Simulation summary

Formula & Symmetry & System & experiment & Theory & Remark & Result \\
\hline
Al6As5Sb & P-4m2, tetragonal & at p = 3 GPa & - & TM & - & V/N 22.7 Å^3/atom \\
strontium disulfide & I4/mcm, tetragonal & holes in the valence band & - & HSE06 + spin-orbit coupling & - & maximum power factor per unit relaxation time (PF/τ) at 300 K 4.5 ×10¹⁰ W/(m K² s); maximum power factor per unit relaxation time (PF/τ) at 600 K 13 ×10¹⁰ W/(m K² s); maximum power factor per unit relaxation time (PF/τ) at 900 K 25 ×10¹⁰ W/(m K² s) \\
TaNiCu2 & Pmmn & - & - & r²SCAN & - & absorptive part of the interband relative permittivity at 3 eV 19; absorptive part of the interband relative permittivity at 5 eV 11 \\
Sr2Zn4AlGe3 & P-4m2, tetragonal & - & - & r²SCAN & - & stiffness matrix element C11 107 GPa; stiffness matrix element C13 36.4 GPa; stiffness matrix element C33 131 GPa; stiffness matrix element C44 34.3 GPa; stiffness matrix element C66 40.1 GPa \\
MgFeF4 & Cmmm & - & - & r²SCAN+U & - & nearest-neighbour Mg–F distance 1.96 Å; nearest-neighbour Fe–F distance 2.03 Å \\
P63/mmc Ti(0001) on P-3m1 Ba5Ta4O15(0001) & - & - & - & r²SCAN+rVV10 & - & shortest interatomic distance across the interface 1.96 Å; interface dipole potential step ΔV 2.88 eV \\
Mn4CoNi3Ge4 & Pm & - & - & r²SCAN & - & Mn-3d N(E_F) per eV per Mn atom 0.39; Co-3d N(E_F) per eV per Co atom 0.58; Ni-3d N(E_F) per eV per Ni atom 0.37; Ge-4s N(E_F) per eV per Ge atom 0.027; Ge-4p N(E_F) per eV per Ge atom 0.24 \\
VPd3 on AlGaN2(0001) & - & - & - & r²SCAN & - & interface energy 1.47 J m-2 \\
MgCo3B2 & P6/mmm, hexagonal & - & - & r²SCAN & - & R(450 nm) 42 %; R(550 nm) 43 %; R(633 nm) 52 %; R(650 nm) 53 % \\
AgOsOCl4 & P-1 & - & - & r²SCAN+rVV10 & - & N(E_F) including spin-orbit coupling 0.52 per eV per atom \\
BaV6O11 & P63/mmc & (10-11) surface, ending in O over half a plane of O and V & - & r²SCAN & - & electron work function 5.20 eV \\
La4Ge2Te & I-42d, tetragonal & - & - & r²SCAN & - & average La Bader charge 1.32 e; average Ge Bader charge -1.91 e; average Te Bader charge -1.44 e \\
glassy Ti–O (33.3 at.% Ti and 66.7 at.% O) & - & ruthenium substituting for titanium, mean of the individual site values & - & HSE & this method missed its lab check; a learned potential made the glass & E_t − E_V, vertical transition +1 → +2 0.25 eV; E_C − E_t, vertical transition +1 → +2 3.99 eV; E_t − E_V, vertical transition +1 → 0 2.93 eV; E_C − E_t, vertical transition +1 → 0 1.31 eV \\
C13H13CuN3O3 & P21, monoclinic & - & - & r²SCAN+rVV10 & - & convex hull distance ΔE_hull 249 meV per atom; cohesive energy 4.94 eV atom⁻¹; density 1.65 g/cm^3 \\
KGd(CO3)2 & Pmc21, orthorhombic & - & - & HSE & - & computed bandgap 5.53 eV \\
IrAu2Zn8 & Immm, orthorhombic & - & - & r²SCAN & - & rigidity modulus 27.8 GPa; E 77.6 GPa; Poisson's ratio 0.39; density 11.1 g/cm^3; bulk modulus (K) 121 GPa; universal anisotropy index A^U 6.8 \\
Ag2CdSiS4 & Pmn21 & - & - & r²SCAN + spin-orbit coupling & - & σ_aa/τ at zero doping and T = 900 K 0.00055 ×10¹⁸ per Ω m s; σ_b/τ (undoped, 900 K) 0.00040 ×10¹⁸ per Ω m s; undoped electrical conductivity over relaxation time along the c axis at 900 K 0.00043 ×10¹⁸ per Ω m s \\
β-MgMoO4 & C2/m & interstitial O & - & HSE & - & trap level E_t − E_v (2+/+) 0.41 eV; trap depth E_c − E_t (2+/+) 4.79 eV; trap level E_t − E_v (+/0) 1.73 eV; trap depth E_c − E_t (+/0) 3.46 eV; trap level E_t − E_v (0/2-) 3.20 eV; trap depth E_c − E_t (0/2-) 1.99 eV \\
yttrium molybdate & Pba2, orthorhombic & - & Y2Mo3O12 (tetragonal, P-421m): density = 4.79 g/cm³ & r²SCAN & - & convex hull distance ΔE_hull 7 meV per atom; cohesive energy 6.21 eV atom⁻¹; density 3.86 g/cm^3 \\
MgRuIn2 & Cmcm, orthorhombic & - & - & r²SCAN & - & absorptive part of the interband relative permittivity at 0.5 eV 76; absorptive part of the interband relative permittivity at 0.75 eV 50; absorptive part of the interband relative permittivity at 1 eV 39; absorptive part of the interband relative permittivity at 1.25 eV 30; absorptive part of the interband relative permittivity at 1.5 eV 22; absorptive part of the interband relative permittivity at 2 eV 15 \\
CdSO4 & Cmcm & on the lattice of CaSO4 & - & HSE & - & computed lowest direct band-gap energy E_dir 5.307 eV \\
BeCdGe2As4 & I-4, tetragonal & n-type carriers & - & r²SCAN + spin-orbit coupling & The undoped crystal's own electrons and holes change the coefficient by 10 μV/K or more up to 10¹⁹ per cm³ at 900 K, and the second set's often at heavier doping and lower temperature too. Those values hang on the gap, and on giving electrons and holes the same relaxation time. r2SCAN usually makes a gap too narrow. HSE06 gives these bands a gap of 0.91 eV & S (900 K, doping 1e+18 cm⁻³) -225 μV/K; S (900 K, doping 1e+19 cm⁻³) -333 μV/K; S (900 K, doping 1e+20 cm⁻³) -178 μV/K; S (900 K, doping 1e+21 cm⁻³) -100 μV/K \\
YSbSe3 & P21/m, monoclinic & zirconium substituting for yttrium, growth conditions giving the lowest defect formation energy & - & r²SCAN+rVV10 with HSE06 band edges & further charges may be stable & energy of defect formation with the Fermi level at the gap centre 0.39 eV \\
cubic ErSb(100) on cubic HfO2(111) & - & - & - & r²SCAN+rVV10 & this method failed a lab check: work of separation & work of separation 0.99 J m-2 \\